Calculations on WAcO4F [C2/m, No. 12] with DFT (r2SCAN) yield an electrons per atom (filled shells, Ac 6d) of 0.9, a band centre from the valence band top (filled shells, Ac 6d) of -2.39 eV, an electrons per atom (filled shells, Ac 5f) of 0.4, a band centre from the valence band top (filled shells, Ac 5f) of -1.68 eV, an electrons per atom (filled shells, W 5d) of 3.2 and a band centre from the valence band top (filled shells, W 5d) of -3.21 eV.

With WC, we obtain for Ag8Ni [I4/mmm, No. 139] a density of states within about 0.4 eV of the Fermi level of 0.442 states/eV per atom.

Calculations on Sn3TeSe2 [P-3m1, No. 164] with r2SCAN+rVV10 yield a shear modulus of 32.4 GPa, a Young's modulus of 80.7 GPa, a Poisson ratio of 0.25, a density of 6.28 g/cm³, a hydrostatic bulk modulus of 52.7 GPa and a universal anisotropy index of 2.1.

Calculations on Ga9Sr5 [Cmcm, No. 63] with DFT (r2SCAN) yield a computed band gap of 0.0 eV.

With r2SCAN+rVV10 with HSE06 band edges, we obtain for a NbFeSb(110)/orthorhombic BaTiO3(010) stack a valence offset (film less substrate) of 3.12 eV and a conduction offset (film less substrate) of 0.862 eV.

Calculations on MgRh5 [R32] with hybrid DFT (HSE06) yield a volume of 14 Å³/atom.

With DFT (r2SCAN), we obtain for Ag2CuIn [I-4m2] a width of hyperbolic range of 0.00 eV and a mean interband ε2 from 800 to 2500 nm of 9.7.

Calculations on GaZn3B6PO12 [R3m, No. 160] with r2SCAN+SOC yield a valence spin splitting of 0.00 meV and a conduction spin splitting of 0.00 meV.

With DFT (r2SCAN), we obtain for β-ZnPrPO [R-3m, No. 166] a lattice thermal conductivity in its best direction at 300 K by the Boltzmann equation in r2SCAN of 11.51 W/(m K).

With DFT (r2SCAN), we obtain for Ag3Sr4Ge [Pmm2, No. 25] a mean Bader charge (Sr) of 1.30 e, a mean Bader charge (Ag) of -1.22 e and a mean Bader charge (Ge) of -1.55 e.

With MS-B86bl, we obtain for Ge2Si3C3 [Pm, No. 6] a volume of 13 Å³/atom.

Calculations on Zr2Hf [P-62m, No. 189] with DFT (r2SCAN) yield a permittivity at 633 nm (ε1) of -1.6 and a permittivity at 633 nm (ε2) of 29.